crystal; symmetry; system; functional; remark; result
ZrTiN2(001) surface; P4/mmm, No. 123; terminated by TiN over ZrN; r2SCAN; -; work function Φ 3.0 eV
Gd3Co2Ge4; C2/m, No. 12; -; r2SCAN; -; "volume scaling exponent of the magnetic moment 0.24; bulk modulus −V(∂P/∂V) 94.0 GPa"
CeBiSe2F2; R-3m, No. 166; -; r2SCAN shifted to the HSE06 gap; -; "computed absorption onset energy minus bandgap 1.55 eV; direct-transition absorption onset at α = 10 × 10⁴ cm⁻¹ 3.96 eV; α_direct at λ = 589 nm 0.00 per μm; ideal solar conversion efficiency of a 0.5 micron thick PV cell without phonon-assisted absorption 1.2 %"
defect chalcopyrite ZnGa2S4; -; -; r2SCAN; -; average ħω_LO 40 meV
NdPuSbI2; P3m1, No. 156; -; r2SCAN+rVV10; -; "absolute local spin moment on Pu with SOC included and 4f moments omitted 5.02 μB; total ms (with SOC, excl. 4f) 5.50 μB per formula unit"
δ-Eu2Si2O7; Pnma, No. 62; -; r2SCAN; -; spontaneous magnetization 0.95 T
ThCr2Si2-type BaRh2As2(101) surface; -; 3.8 Å film; PBEsol; -; N(E) within ~0.2 eV of EF 1.138 states/eV per atom
Rb2ReOCl5; I4mm, No. 107; -; r2SCAN+rVV10; -; "4p-projected electron count per Rb site in the occupied bands 6.0; occupied Rb 4p band center relative to the valence band maximum -10.43 eV; 5d-projected electron count per Re site in the occupied bands 4.7; occupied Re 5d band center relative to the valence band maximum -4.34 eV; 2p-projected electron count per O site in the occupied bands 4.5; occupied O 2p band center relative to the valence band maximum -5.74 eV"
Li4BaCu3F12; Im-3; -; r2SCAN shifted to the HSE06 gap; -; "refractive index extrapolated to infinite wavelength 1.50; electronic part of the relative permittivity (εel) 2.24; real part of the complex refractive index at 589 nm 1.51; Abbe value 89; direct-transition absorption onset at α = 1 × 10⁴ cm⁻¹ 5.72 eV; computed absorption onset energy minus bandgap 0.16 eV"
GdDyS2Br2; Pmm2, No. 25; -; r2SCAN+rVV10; -; net magnetisation (Dy-4f moments not included) 0.00 μB per formula unit
CTe2; Pnma; -; LDA; doubtful: it includes the strain energy of another functional's geometry; E_form 1.3 eV atom⁻¹
TaNbAu; P2_1/m, No. 11; -; r2SCAN; -; "Vzz at the Ta nucleus 13.8 ×10²¹ V/m²; EFG asymmetry (Ta) 0.30; Ta quadrupolar coupling magnitude 1056 MHz; highest NQR transition frequency for Ta 224 MHz; Vzz at the Nb nucleus -3.99 ×10²¹ V/m²"
Heusler Ru2TiSi; -; at 600 K; r2SCAN; -; "median mean free path Λ of thermal energy carriers 14 nm; v_median of heat-carrying phonons 3.1 km s⁻¹; median heat-carrier lifetime 5.5 ps"
NdPd3S4; Pm-3n; -; r2SCAN; -; density of states at the Fermi energy 0.43 per eV per atom
YScO2(O2); Cm, No. 8; C(O), site 2a at 0.78 0 0.66, in equilibrium with the phases into which the crystal would decompose; r2SCAN with HSE06 band edges; -; "E_form at the VBM (q = +2) 3.57 eV; E_form at the VBM (q = +1) 6.65 eV; E_form at the VBM (q = 0) 9.51 eV; E_form at the VBM (q = -1) 13.26 eV; E_form at the VBM (q = -2) 17.18 eV"
W2CrAl; Immm, No. 71; -; r2SCAN; -; net magnetization 0.0 μB per atom
Mn2Ni9Bi; P4/mmm, No. 123; -; r2SCAN; -; "G 79.0 GPa; elastic modulus (E) 206 GPa; Poisson's ratio σ 0.30; ρ 9.75 g/cm³; bulk modulus −V(∂P/∂V) 171 GPa; universal anisotropy factor AU 0.54"
YbAu4(110) surface; I4/m, No. 87; terminated by Au over Au and Yb; r2SCAN; -; surface relaxation Δz of the outer Au atoms (relative to the slab center, outward positive) -0.16 Å
orthorhombic MnCoGe; -; -; r2SCAN+DMFT at 600 K with a fixed double counting; -; "relative resistivity variation (assumed scattering rate 1/τ → 0.1/τ) 0.00 %; DMFT power factor in the paramagnetic state at 600 K 2.1 μW/(cm K²); κe(600 K) from paramagnetic DMFT 6.5 W/(m·K)"
K2Cu2(SO4)3; P212121; -; r2SCAN; -; "energy above the convex hull 0.0 meV atom⁻¹; cohesive energy 4.31 eV atom⁻¹; ρ 3.05 g/cm³"
Hf2NiPdCu2Al2; P-4m2; -; r2SCAN; -; "L* value 71; a* 7; b* (CIELAB color) 6; C* (CIELAB color) 9"
Cs2PdSe2; Immm; on the lattice of Cs2PdS2; WC; -; computed min. direct gap 1.449 eV
GaS/PtSeTe heterobilayer; -; -; HSE06 with r2SCAN's spin-orbit shift; -; "computed bandgap of PtSeTe 1.13 eV; computed bandgap of GaS 3.30 eV"
Sc3Hf4TiN8; R-3m, No. 166; -; r2SCAN; -; "G 187 GPa; elastic modulus (E) 448 GPa; Poisson's ratio σ 0.20; ρ 9.31 g/cm³; bulk modulus −V(∂P/∂V) 249 GPa; universal anisotropy factor AU 0.02"
Sc4ZrN5; Immm, No. 71; -; r2SCAN; -; "cell length a 3.193 Å; b 4.509 Å; lattice parameter c 15.97 Å; ρ 4.928 g/cm³; mean nearest-neighbour distance 2.242 Å; shortest nearest-neighbor distance 2.232 Å"
Th2Ni17-type Y2Zn17; -; -; r2SCAN; -; "yttrium 4d density of states at the Fermi energy per eV per yttrium atom 0.75; zinc 3d density of states at the Fermi energy per eV per zinc atom 0.006"
Tl2CaThSe4; P2/m, No. 10; -; HSE06; -; computed energy gap 1.9 eV
Dy2Hf2Mo7O28; C2/c, No. 15; -; r2SCAN; -; "Vzz at the Hf nucleus 8.84 ×10²¹ V/m²; EFG asymmetry (Hf) 0.68; Hf quadrupolar coupling magnitude 721 MHz; highest NQR transition frequency for Hf 147 MHz"
Na3Sc2SbS6; C2/m, No. 12; antimony-121 Mössbauer spectra; r2SCAN; -; "isomer shift (IS) at the Sb site relative to InSb -8.84 mm/s; antimony nuclear quadrupole coupling e²Qq 1.08 mm/s; Vzz at the Sb nucleus -2.46 ×10²¹ V/m²; EFG asymmetry (Sb) 0.10"
LiTa3Ir4Sb4; I-42m, No. 121; -; r2SCAN; -; "energy above the convex hull 0.0 meV atom⁻¹; cohesive energy 6.00 eV atom⁻¹; ρ 12.64 g/cm³; spin-orbit-corrected formation energy per atom -0.646 eV atom⁻¹"
MgAg6Al; P4/mmm, No. 123; -; r2SCAN; -; "stiffness matrix element C11 157 GPa; stiffness matrix element C12 49.4 GPa; stiffness matrix element C13 91.1 GPa; stiffness matrix element C33 116 GPa; stiffness matrix element C44 50.4 GPa; stiffness matrix element C66 10.2 GPa"
CaGeO2S; P4mm, No. 99; -; rMS-RPBEl; -; computed energy gap 0.0 eV